Nb<sub>2</sub>IrCo<sub>5</sub> (#38) / PBEsol / volume of the unit cell: 194.5 Å³ / number of atoms in the cell: 16
Li<sub>2</sub>AuGa (#216) / PET-MAD-S 1.6 (machine-learned potential) / volume of the unit cell: 236.0 Å³ / number of atoms in the cell: 16